Formula, Space group, System, Method, Surface EA (semi-local DFT) [eV], Surface semilocal ionization energy [eV]
MgTa2O6, P42/mnm, (110) surface, r²SCAN, 4.45, 7.86
PbYCuS3, Pnma, (001) surface, r²SCAN+rVV10, 2.37, 4.21